Simulation summary

According to PET-OMat-S (machine-learned potential), NbTa3Si4 [Pmmm] has a conventional cell volume of 128.3 Å³, a number of formula units Z of 1 and a volume per atom of 16.03 Å³.

According to PET-OMAD-S (machine-learned potential), BP (boron phosphide) [P6₃/mmc] has a unit cell volume of 40.59 Å³, a number of atoms in the cell of 4 and a volume per atom of 10.15 Å³.

At the LDA level, Ga4AlP2As3 [Cm] shows a unit-cell volume of 424.2 Å³ and a number of atoms in the cell of 20.

At the PBEsol level, MnCo4Tl2In [Pmmm] shows a volume of the conventional unit cell of 114.1 Å³, a number of atoms in the cell of 8 and a volume per atom of 14.27 Å³.

At the PET-OMat-S (machine-learned potential) level, N₃WZr₂ [P-3m1] shows a volume of the unit cell of 68.53 Å³, a number of atoms in the cell of 6 and a volume per atom of 11.42 Å³.

According to r2SCAN, Mo₅Sc [C2/m] has a volume of the conventional unit cell (Z = 2) of 194.9 Å³.

According to r2SCAN, Cs₃H₆Ir [Fm-3m] has a unit cell volume of 752.8 Å³ and a number of atoms in the cell of 40.

At the r2SCAN+rVV10 level, Cs2CeUSe6 [Fm-3m] shows a unit-cell volume of 1320 Å³ and a number of atoms in the cell of 40.